crystal	symmetry	functional	remark	result
C22H12S4	P-1	rVV10	doubtful: the cell isn't fully relaxed	volume of the unit cell 820.1 Å³; number of atoms in the cell 76
monoclinic MgCd$_3$SeTe$_3$	No. 6	hybrid DFT (HSE06)	-	volume of the unit cell 265.4 Å³; number of formula units Z 1
monoclinic GaSeF	No. 11	r²SCAN+D3(BJ)	-	volume of the unit cell (6 atoms) 124.9 Å³
TiSi2C3	P3m1	DFT (r2SCAN)	-	volume of the unit cell (12 atoms) 134.9 Å³
monoclinic Ba$_3$In$_2$As$_4$	No. 15	DFT (r2SCAN)	-	volume of the unit cell (36 atoms) 1176 Å³
tetragonal Ag$_2$ZnGeTe$_4$	No. 82	DFT (PBEsol)	-	volume of the unit cell (16 atoms) 473.8 Å³
YScSn	P4/nmm	DFT (r2SCAN)	-	volume of the unit cell (6 atoms) 159.0 Å³
anti-CdI2-type Ta$_2$C	-	BEEF-vdW	-	volume of the unit cell 41.87 Å³; number of atoms in the cell 3
cubic Ho$_6$ScSe$_8$	No. 225	DFT (r2SCAN)	-	volume of the unit cell (Z = 4) 1457 Å³; volume per atom 24.28 Å³
trigonal HfTaNbN$_3$	No. 156	DFT (PBEsol)	-	volume of the unit cell 64.54 Å³; number of formula units Z 1
trigonal MgHg$_5$Se$_4$Te$_2$	No. 157	SevenNet-l3i5 (machine-learned potential)	-	volume of the unit cell (12 atoms) 389.5 Å³; volume per atom 32.46 Å³
rhombohedral NiSnF$_6$	No. 148	PBEsol+U	-	volume of the unit cell (hexagonal axes, 24 atoms) 302.8 Å³; volume per atom 12.62 Å³
orthorhombic BaTeO$_3$	No. 33	DFT (r2SCAN)	-	volume of the unit cell 371.4 Å³; number of formula units Z 4
trigonal LaSc$_5$N$_6$	No. 164	HSE12s+SOC	-	volume of the unit cell (12 atoms) 147.4 Å³; volume per atom 12.28 Å³
monoclinic ZnIn$_2$Te$_2$Se$_2$	No. 5	r²SCAN+rVV10	-	volume of the unit cell 423.1 Å³; number of formula units Z 2; volume per atom 30.22 Å³
orthorhombic Zr$_3$TaMo$_2$B$_2$CN$_3$	No. 38	DFT (r2SCAN)	-	volume of the unit cell (Z = 2) 272.2 Å³
orthorhombic YCuTe$_2$	No. 62	DFT (r2SCAN)	-	volume of the unit cell (Z = 4) 454.9 Å³
orthorhombic In$_3$AsSb$_2$	No. 44	PET-MAD-S 1.6+D3(BJ) (machine-learned potential)	-	volume of the unit cell (Z = 2) 385.3 Å³
trigonal Rh$_2$In$_2$Sn	No. 164	DFT (r2SCAN)	-	volume of the unit cell (Z = 1) 95.75 Å³; volume per atom 19.15 Å³
tetragonal AgMg$_5$	No. 140	DFT (r2SCAN)	-	volume of the unit cell 538.8 Å³; number of atoms in the cell 24
trigonal BaSr$_2$Ti$_3$O$_9$	No. 164	rigid-ion Morse (force field)	-	volume of the unit cell 184.9 Å³; number of formula units Z 1
tetragonal RbFeO$_2$	No. 122	DFT (PBE)	-	volume of the unit cell 276.0 Å³; number of formula units Z 4; volume per atom 17.25 Å³
orthorhombic Tl$_2$H$_2$I$_3$Br	No. 42	DFT (r2SCAN)	-	volume of the unit cell (Z = 4) 1049 Å³
tetragonal PtHg$_2$	No. 123	PBE0	-	volume of the unit cell 66.93 Å³; number of formula units Z 1